Formula & Symmetry & measured & Method & Result \\
\hline
K$_2$Cr$_2$GeS$_6$ & C2/m & - & r²SCAN & energy above hull 44 meV/atom; cohesive energy 3.80 eV/atom; density 3.08 g/cm³ \\
C$_{10}$H$_{16}$CaCuO$_{10}$ & P$\bar{1}$ & - & r²SCAN+rVV10 & energy above hull 120 meV/atom; cohesive energy 4.75 eV/atom; density 1.88 g/cm³ \\
Cs$_2$HI & R$\bar{3}$m & - & r²SCAN+rVV10 & energy above hull 56 meV/atom; cohesive energy 2.33 eV/atom; density 3.81 g/cm³; formation energy with spin-orbit coupling -0.989 eV/atom \\
C10H8AgCuN5O8 & P-1 & - & r²SCAN+rVV10 & energy above hull 330 meV/atom; cohesive energy 4.89 eV/atom; density 2.48 g/cm³ \\
HP-Bi2O3 & P31c & Bi2O3 (P21/c): cohesive energy = 3.61 eV per atom (heats of formation); Bi2O3 (bismite, P21/c): density = 9200 kg/m³ (298 K); Bi2O3 (monoclinic, P21/c): formation enthalpy = -574 kJ/mol (298 K) & r²SCAN & energy above hull 35 meV/atom; cohesive energy 3.87 eV/atom; density 9.64 g/cm³; formation energy with spin-orbit coupling -1.076 eV/atom \\
C$_{22}$H$_{36}$N$_2$O$_8$S$_2$ & P$\bar{1}$ & - & r²SCAN+rVV10 & energy above hull 142 meV/atom; cohesive energy 4.51 eV/atom; density 1.43 g/cm³ \\
Cs$_2$Rb$_2$HgSb$_2$ & R$\bar{3}$m & - & r²SCAN+rVV10 & energy above hull 5 meV/atom; cohesive energy 1.93 eV/atom; density 4.09 g/cm³; formation energy with spin-orbit coupling -0.575 eV/atom \\
CaO$_2$ & Cmcm & CaO2 (I4/mmm): density = 3.23 g/cm³ & r²SCAN & energy above hull 68 meV/atom; cohesive energy 4.68 eV/atom; density 2.85 g/cm³ \\
NaCeMgCl6 & P-31c & - & r²SCAN+U & energy above hull 41 meV/atom; density 2.74 g/cm³ \\
Sr$_3$AtO$_6$ & R$\bar{3}$ & - & r²SCAN & energy above hull 0.0 meV/atom; density 5.40 g/cm³; formation energy with spin-orbit coupling -2.043 eV/atom \\
Ca$_3$SiAs$_4$ & Pnma & - & r²SCAN & energy above hull 90 meV/atom; cohesive energy 3.75 eV/atom; density 3.85 g/cm³ \\
C4H4CoN2O10V4 & P21/m & - & r²SCAN+rVV10 & energy above hull 126 meV/atom; cohesive energy 5.57 eV/atom; density 3.01 g/cm³ \\
KLaFeAmO$_6$ & F$\bar{4}$3m & - & r²SCAN+U & energy above hull 127 meV/atom; density 7.04 g/cm³; formation energy with spin-orbit coupling -2.615 eV/atom \\
KCe(SO$_4$)$_2$·H$_2$O & P2$_1$/c & - & r²SCAN+U & energy above hull 3 meV/atom; density 3.29 g/cm³ \\
rhombohedral K$_{4}$La$_{3}$S$_{8}$U & R-3m & - & r²SCAN+rVV10 & energy above hull 4 meV/atom; cohesive energy 5.03 eV/atom; density 3.92 g/cm³; formation energy with spin-orbit coupling -2.088 eV/atom \\
FrCuUTe$_3$ & Cmcm & - & r²SCAN+rVV10 & energy above hull 0.0 meV/atom; density 7.06 g/cm³; formation energy with spin-orbit coupling -0.947 eV/atom \\
CuBe2GaTe4 & I-42m & - & r²SCAN+rVV10 & energy above hull 18 meV/atom; cohesive energy 3.49 eV/atom; density 5.58 g/cm³; formation energy with spin-orbit coupling -0.363 eV/atom \\
La$_2$W$_2$O$_9$ & P$\bar{1}$ & formation enthalpy = -3707 kJ/mol, or -2.955 eV/atom & r²SCAN & energy above hull 0.0 meV/atom; cohesive energy 6.83 eV/atom; density 7.47 g/cm³; formation energy with spin-orbit coupling -3.025 eV/atom \\
Fr$_2$KRuF$_6$ & Fm$\bar{3}$m & - & r²SCAN & energy above hull 0.0 meV/atom; density 5.99 g/cm³; formation energy with spin-orbit coupling -2.629 eV/atom \\
Mg$_{14}$ZnMnO$_{16}$ & Pmmm & - & r²SCAN+U & energy above hull 13 meV/atom; density 3.93 g/cm³ \\
C11H10Cl2N2NiO & P-1 & - & r²SCAN+rVV10 & energy above hull 270 meV/atom; cohesive energy 4.91 eV/atom; density 1.82 g/cm³ \\
LiLa$_2$PuS$_5$ & Cmc2$_1$ & - & r²SCAN & energy above hull 35 meV/atom; cohesive energy 5.27 eV/atom; density 5.54 g/cm³; formation energy with spin-orbit coupling -2.216 eV/atom \\
C9H10N4O4 & P-1 & - & r²SCAN+rVV10 & energy above hull 462 meV/atom; cohesive energy 4.66 eV/atom; density 1.59 g/cm³ \\
V$_9$Sb$_7$O$_{32}$ & P$\bar{1}$ & - & r²SCAN+U & energy above hull 4 meV/atom; density 5.80 g/cm³; formation energy with spin-orbit coupling -2.130 eV/atom \\
CsKMnI$_4$ & P2$_1$/m & - & r²SCAN+U+rVV10 & energy above hull 20 meV/atom; density 3.94 g/cm³; formation energy with spin-orbit coupling -1.347 eV/atom \\
Ba3B6O11F2 & P21 & - & r²SCAN & energy above hull 0.0 meV/atom; cohesive energy 6.51 eV/atom; density 4.31 g/cm³ \\
ZnGa2Te3S & P1 & - & r²SCAN+rVV10 & energy above hull 29 meV/atom; cohesive energy 3.15 eV/atom; density 5.31 g/cm³; formation energy with spin-orbit coupling -0.524 eV/atom \\
HfFeRhAl & F$\bar{4}$3m & - & r²SCAN & energy above hull 60 meV/atom; cohesive energy 5.68 eV/atom; density 10.49 g/cm³; formation energy with spin-orbit coupling -0.675 eV/atom \\
BeSeO$_3$ & Pbca & - & r²SCAN & energy above hull 0.0 meV/atom; cohesive energy 4.60 eV/atom; density 3.74 g/cm³ \\
C2H10F7N2Ta & C2/c & - & r²SCAN+rVV10 & energy above hull 0.0 meV/atom; cohesive energy 4.37 eV/atom; density 3.11 g/cm³; formation energy with spin-orbit coupling -1.514 eV/atom \\
FrKAuSb & P2$_1$/m & - & r²SCAN+rVV10 & energy above hull 0.0 meV/atom; density 6.43 g/cm³; formation energy with spin-orbit coupling -0.574 eV/atom \\
KPCl$_6$ & F$\bar{4}$3m & - & r²SCAN+rVV10 & energy above hull 29 meV/atom; cohesive energy 2.70 eV/atom; density 2.23 g/cm³ \\